Ti3Se2S2 (space group #12) | r²SCAN | unit cell volume: 264.5 Å³ | number of atoms in the cell: 14 | volume per atom: 18.89 Å³